DFT results

| Crystal | Symmetry | System | lab value | Functional | Remark | Result |
|---|---|---|---|---|---|---|
| HAsO$_{2}$ | Pna2$_{1}$ | - | - | r²SCAN+rVV10 | - | energy above hull (E$_{hull}$) 17 meV atom⁻¹; cohesion energy 3.97 eV/atom; density 3.63 g/cm³ |
| SiO2 | P42/n | - | SiO2 (hexagonal): density 2650 kg/m³ (298 K); SiO2 (α-quartz, P3121): cohesive energy 6.3861 eV per atom (0 K) | r2SCAN | - | density 3.22 g/cm³; energy relative to competing phases 118 meV atom⁻¹; cohesion energy 6.35 eV/atom |
| Lu$_{6}$WO$_{12}$ | R$\bar{3}$ | T/K = 600 | - | r2SCAN | - | frequency at which the normalised accumulated lattice thermal conductivity reaches 50% 49 cm⁻¹; frequency at which the normalised accumulated lattice thermal conductivity reaches 90% 228 cm⁻¹ |
| Li$_{2}$YScSeS$_{3}$ | Pm | - | - | PBEsol | - | formation enthalpy -1.82 eV/atom |
| ordered Ta$_{0.5}$Nb$_{0.5}$N | P3m1 | O-for-N substitution (O$_\text{N}$) (site 3 of 8), 12.5% O substitution | - | r2SCAN | - | a-axis length 2.958 angstrom; lattice constant c 22.64 angstrom; avg. dopant–NN distance (6 neighbors) 2.292 angstrom; ΔV$_{atom}$/V$_{atom}$ 0.938 % |
| TiNiAuZn | F$\bar{4}$3m | - | - | r2SCAN | - | Ti 3d electron count per atom (filled states) 3.0; centroid of the occupied Ti 3d PDOS (E$_{F}$ = 0) -2.29 eV; Ni 3d electron count per atom (filled states) 8.9; centroid of the occupied Ni 3d PDOS (E$_{F}$ = 0) -1.80 eV; Au 5d electron count per atom (filled states) 9.6; centroid of the occupied Au 5d PDOS (E$_{F}$ = 0) -5.75 eV |
| cesium rubidium thorium chloride (CsRbThCl6) | P-31c, trigonal | - | - | r²SCAN+rVV10 | - | energy above hull (E$_{hull}$) 87 meV atom⁻¹; cohesion energy 4.23 eV/atom; density 3.14 g/cm³; formation energy E$_{f}$ calculated with spin–orbit coupling (SOC) -2.466 eV/atom |
| ZrPdIn2 | Cmcm | - | - | LDA | doubtful: it includes the strain energy of another functional's geometry | formation enthalpy -0.46 eV/atom |